Within DFT-r2SCAN, CaSiSr (space group P4/nmm, no. 129) is found to have a mean atoms-in-molecules (AIM) charge on Sr of 1.32 e, a mean atoms-in-molecules (AIM) charge on Ca of 1.27 e and a mean atoms-in-molecules (AIM) charge on Si of -2.59 e. BiSb2Sc4Te (space group P2/m, no. 10) was studied in r²SCAN+rVV10, where its mean atoms-in-molecules (AIM) charge on Sc equals 1.57 e, its mean atoms-in-molecules (AIM) charge on Bi equals -1.53 e, its mean atoms-in-molecules (AIM) charge on Sb equals -1.67 e and its mean atoms-in-molecules (AIM) charge on Te equals -1.38 e. Within r²SCAN+rVV10, FrGaS2 (space group C2/c, no. 15) is found to have a mean atoms-in-molecules (AIM) charge on Fr of 0.85 e, a mean atoms-in-molecules (AIM) charge on Ga of 1.29 e and a mean atoms-in-molecules (AIM) charge on S of -1.07 e. P4PaSr2Y (space group P2/m, no. 10) was studied in r²SCAN+rVV10, where its mean atoms-in-molecules (AIM) charge on Sr equals 1.43 e, its mean atoms-in-molecules (AIM) charge on Y equals 1.87 e, its mean atoms-in-molecules (AIM) charge on Pa equals 2.02 e and its mean atoms-in-molecules (AIM) charge on P equals -1.69 e.